DFT results

## TlAlSe$_2$ [I4/mcm]
r2SCAN+rVV10 results
lattice vibrational entropy at 50 K: 41.6 J/(mol K)
lattice vibrational entropy at 100 K: 81.2 J/(mol K)
lattice vibrational entropy at 200 K: 135.2 J/(mol K)
lattice vibrational entropy at 298 K: 171.2 J/(mol K)
lattice vibrational entropy at 600 K: 238.4 J/(mol K)
lattice vibrational entropy at 1000 K: 288.8 J/(mol K)

## rock-salt indium(III) arsenide (InAs) [Fm-3m]
r²SCAN results
lattice vibrational entropy at 50 K: 16.4 J/(mol K)
lattice vibrational entropy at 100 K: 40.6 J/(mol K)
lattice vibrational entropy at 200 K: 71.8 J/(mol K)
lattice vibrational entropy at 298 K: 91.0 J/(mol K)
lattice vibrational entropy at 600 K: 125.4 J/(mol K)
lattice vibrational entropy at 1000 K: 150.8 J/(mol K)
observed: InAs (F-43m): standard entropy 75.7 J/(mol K) (single crystal, 298 K)

## rhombohedral antimony triselenide (Sb2Se3)
r2SCAN+rVV10 results
lattice vibrational entropy at 50 K: 40.5 J/(mol K)
lattice vibrational entropy at 100 K: 99.5 J/(mol K)
lattice vibrational entropy at 200 K: 176.5 J/(mol K)
lattice vibrational entropy at 298 K: 224.5 J/(mol K)
lattice vibrational entropy at 600 K: 310.5 J/(mol K)
lattice vibrational entropy at 1000 K: 374.0 J/(mol K)
observed: Sb2Se3 (Pnma): standard entropy 211.4 J/(mol K) (298 K)

## CuTeSeCl [P2$_1$/c]
r2SCAN+rVV10 results
lattice vibrational entropy at 50 K: 26.0 J/(mol K)
lattice vibrational entropy at 100 K: 65.2 J/(mol K)
lattice vibrational entropy at 200 K: 122.4 J/(mol K)
lattice vibrational entropy at 298 K: 159.6 J/(mol K)
lattice vibrational entropy at 600 K: 228.0 J/(mol K)
lattice vibrational entropy at 1000 K: 278.4 J/(mol K)